KMnSe2 (space group R3m)
functional: PET-OMat-S (machine-learned potential)
remark: not the ground state
volume of the unit cell (hexagonal axes): 297.5 Å³
number of formula units Z: 3

Sr3Ga3Ge2TaO14 (space group P321)
functional: r2SCAN+D3(BJ)
volume of the unit cell: 309.1 Å³
number of formula units Z: 1
volume per atom: 13.44 Å³